First-principles data

Calculations on C₄₀H₂₄N₂Ni₂O₁₀ in P-1 with r2SCAN+rVV10 yield a basal spacing of the crystal of 7.08 Å and a min. interlayer contact length of 2.36 Å.

With r2SCAN+U+rVV10, we obtain for FeScO₂Br₂ in Pmm2 a basal spacing of the crystal of 8.51 Å and a min. interlayer contact length of 3.87 Å.